DFT results

r2SCAN run on BaTiF6 (R-3) finished: energy offset between the first and second valence bands = 0.00 eV
r2SCAN run on M-type gadolinium tantalate finished: rms displacement of O along the a axis at 298 K = 0.079 Å, RMS atomic displacement (O, b axis, 298 K) = 0.077 Å, O c-axis RMS displacement at 298 K = 0.079 Å
r2SCAN+U run on NiIn2GeO6 (No. 146), at 300 kelvin finished: percentage ratio of third-order to harmonic forces under classical thermal sampling = 14, percentage contribution of four-phonon processes to the scattering of heat-carrying phonons = 3, percentage of κ_lat carried by phonon coherences = 3
r2SCAN+U run on Ca2CoIrO6(010) (No. 14), O-terminated, with O, pattern: 2 of 2 that end so beneath finished: site-projected magnetic moment of the outermost Co atoms = 2.44 μB, site-projected magnetic moment of the outermost Ir atoms = 0.95 μB
r2SCAN shifted to the HSE06 gap run on Li4TlF7 (No. 216) finished: long-wavelength refractive index = 1.41, electronic part of the relative permittivity (εel) = 1.99, refractive index at 589 nm = 1.42, Abbe number Vd = 56, direct optical absorption onset E_onset at 1 μm⁻¹ = 6.33 eV, computed absorption edge offset above Eg = 0.52 eV
r2SCAN run on BaIr4Si4 (No. 87) finished: absorptive part ε2 of the interband dielectric function averaged from 800 to 2500 nm = 23
HSE06 + spin-orbit coupling run on alpha-tantalum hemicarbide finished: thermopower S (undoped, a direction, 300 K) = -34 μV/K, thermopower S (undoped, a direction, 600 K) = -62 μV/K, thermopower S (undoped, a direction, 900 K) = -79 μV/K, Seebeck tensor component Scc at 300 K without doping = -31 μV/K, Seebeck tensor component Scc at 600 K without doping = -58 μV/K, Seebeck tensor component Scc at 900 K without doping = -76 μV/K
r2SCAN with HSE06 band edges run on SrLaGaO4 (I4mm), Fe on Ga's site (remark: further charges may be stable) finished: no-phonon line energy for electron trapping by the defect in charge state +1 = 2.81 eV, Franck–Condon shift for electron capture at charge +1 = 1.10 eV, mean phonon energy of the q → q − 1 electron-capture transition with q = +1 = 83 meV, Huang–Rhys factor S (lower bound, electron capture, q = +1) = 13.2, photoluminescence peak energy for radiative recombination of a conduction-band electron with the defect in charge state +1 = 1.71 eV
r2SCAN run on Mg7Sn (No. 139) finished: total DOS at the Fermi energy calculated with SOC = 0.37 per eV per atom
HSE06 run on lithium beryllium silicate (Li2BeSiO4) (No. 7), (011) face, terminated by a half-occupied layer of Li, with LiO beneath, from the bulk band edges finished: surface EA = -0.69 eV
r2SCAN run on 4H-SiC (P63mc), O on C's site next to O on C's site finished: E_bind (isolated defects minus complex) for (O_C–O_C)^{2+} formed from O_C^{+} + O_C^{+} = 1.27 eV, E_bind (isolated defects minus complex) for (O_C–O_C)^{0} formed from O_C^{0} + O_C^{0} = 1.32 eV
r2SCAN run on potassium strontium vanadate (KSrVO4) (No. 19) finished: average Bader volume of K = 18.4 Å^3, average Bader volume of Sr = 16.8 Å^3, average Bader volume of V = 7.3 Å^3, average Bader volume of O = 16.3 Å^3